Calculated properties

PBE+D3(BJ) gives a sheet of Bi2Te3 (two layers, parallel, Te over Te) an adhesion energy between the two layers of 0.230 J/m^2.

r2SCAN+rVV10 predicts that a two-dimensional crystal of ZrSSe (two monolayers in the same orientation, sulfur above zirconium) has an adhesion energy between the two layers of 0.242 J/m^2.

LDA predicts that a two-dimensional crystal of HfSSe (two monolayers in the same orientation, sulfur above hafnium) has an adhesion energy between the two layers of 0.153 J/m^2.

PBE+D3(BJ) predicts that a two-dimensional crystal of BiSbTe3 (parallel-stacked bilayer with Te directly above non-interfacial Te) has an adhesion energy between the two layers of 0.459 J/m^2.